| Compound | Space group | System | Functional | Remark | Surface ionization energy [eV] | expt. |
|---|---|---|---|---|---|---|
| NiPbF₆ | R-3, rhombohedral | (10-11) slab, terminated by a half-occupied layer of Ni over F, from the bulk band edges | r2SCAN+U | - | 10.1 | - |
| KF | P63/mmc | (11-24) surface | r²SCAN | - | 6.2 | KF (Fm-3m): surface ionisation energy = 10.44 eV (photoelectric threshold) |
| ZrHf₃O₈ | I-42m, tetragonal | (114) slab, terminated by a half-occupied layer of O over a half-occupied layer of O and 2 Hf, from the bulk band edges | r²SCAN | - | 8.3 | - |
| Bi₂AlCs₃ | Pbca, orthorhombic | (100) slab | r2SCAN+rVV10 | - | 1.9 | - |
| CdSnO3 | P21/m | (010) surface, 6.5 Å film | HSEsol | - | 7.2 | - |
| MnNa₆Te₄ | P6₃mc, hexagonal | (10-10) slab, terminated by Na over 2 Na, from the bulk band edges | r2SCAN+rVV10 | - | 3.8 | - |
| Ca2PdO4 | Pbam | (010) surface, ending in O over Pd, from the bulk band edges | HSE | - | 7.4 | - |
| CaBiVO5 | Pbca | (010) surface, ending in Bi over O, from the bulk band edges | r²SCAN | - | 5.9 | - |
| HfPdF₆ | R-3, rhombohedral | (0001) slab, terminated by a half-occupied layer of Pd over 3 F, from the bulk band edges | HSE | - | 9.4 | - |
| ReMg₃H₇ | P6₃/mmc, hexagonal | (10-10) slab, terminated by Mg₂H₃ over 4 H, from the bulk band edges | HSE | - | 4.8 | - |
| MoCaO₄ | C2/m, monoclinic | (110) slab, terminated by O over O and Ca, from the bulk band edges | HSE | - | 7.8 | - |
| ScGe₂Sb₃Te₈ | Cm, monoclinic | two-dimensional crystal, layer count 1 | GGA-PBEsol | doubtful | 4.5 | - |
| SnAu₂Cs₂S₄ | Fddd, orthorhombic | (011) slab, terminated by Cs over S, from the bulk band edges | HSE | - | 4.9 | - |
| Be₄Te₃Se | P-4m2, tetragonal | (001) slab, terminated by a half-occupied layer of Be over Te, Be, Te, Be and Te, from the bulk band edges | r²SCAN | - | 5.2 | - |
| Sc₇BCl₁₂ | R3, rhombohedral | (10-10) slab, terminated by Cl over Cl, Cl (out of ScCl), Sc, Cl, Sc, Cl, ScCl and ScB, from the bulk band edges | HSE | - | 4.3 | - |
| AgLaTeS | R-3m, rhombohedral | (10-17) slab, terminated by S over Te, from the bulk band edges | r2SCAN+rVV10 | - | 5.4 | - |